Calculated properties

We ran rev-vdW-DF2 on AgLaY [Cmcm] (on the lattice of MgLaY) and found that its density of states within about 0.2 eV of the Fermi level is 1.319 states/eV per atom. When NiSc₃ [Cmcm] (-3% biaxial strain in the (001) plane) is calculated with r2SCAN, the density of states within about 0.2 eV of the Fermi level is 1.140 states/eV per atom, the energy relative to the unstrained cell is 14.55 meV/atom and the mean in-plane stress, positive in tension is -3.742 GPa. We ran mBEEF on Ti3S4Te2 [P-3m1] (-2.25% biaxial strain in the (0001) plane) and found that its density of states within about 0.2 eV of the Fermi level is 0.369 states/eV per atom. When PdPt₂Rh [P4/mmm] is calculated with r2SCAN-L, the density of states within about 0.2 eV of the Fermi level is 2.053 states/eV per atom and the mean Fermi velocity is 2.611 10⁵ m/s. When CCaGe [P4/nmm] is calculated with HISS, the density of states within about 0.2 eV of the Fermi level is 0.152 states/eV per atom. When DyIrSi3 [I4mm] (+2% uniaxial strain along [100], other dimensions held) is calculated with PBEsol, the density of states within about 0.2 eV of the Fermi level is 1.637 states/eV per atom, the spin polarisation near the Fermi level is -84.15 %, the largest spin moment on one atom is 4.657 μB, the energy relative to the unstrained cell is 4.396 meV/atom and the uniaxial stress, positive in tension is 4.052 GPa. In experiments on unstrained DyIrSi3 (I4mm), the ordered moment is 8.7 μB (for Dy, average moment, incommensurate modulated structure, 161Dy Mossbauer). We ran MS2 on GeNi [P6₃/mmc] and found that its density of states within about 0.2 eV of the Fermi level is 0.462 states/eV per atom and its mean Fermi velocity is 7.136 10⁵ m/s. We ran r2SCAN on NiCu5Sn2 [Pmm2] (on the lattice of AgCu5Sn2) and found that its density of states within about 0.2 eV of the Fermi level is 0.378 states/eV per atom. When S₂Se₄V₃ [P3m1] (on the lattice of Mo3S2Se4) is calculated with rev-vdW-DF2, the density of states within about 0.2 eV of the Fermi level is 0.494 states/eV per atom and the largest spin moment on one atom is 0.795 μB. When CuHfZr₂ [P4/mmm] (+1.6% biaxial strain in the (001) plane, other dimensions held) is calculated with PBEsol, the density of states within about 0.2 eV of the Fermi level is 0.875 states/eV per atom, the mean Fermi velocity is 2.848 10⁵ m/s, the energy relative to the unstrained cell is 7.540 meV/atom and the mean in-plane stress, positive in tension is 3.817 GPa. We ran LDA on BaIn2 [Imma] (+1.5% biaxial strain in the (001) plane) and found that its density of states within about 0.2 eV of the Fermi level is 0.227 states/eV per atom. We ran LDA on Ga2AlPTe3 [Cm] (on the lattice of Ga2AlPSe3) and found that its density of states within about 0.2 eV of the Fermi level is 0.081 states/eV per atom.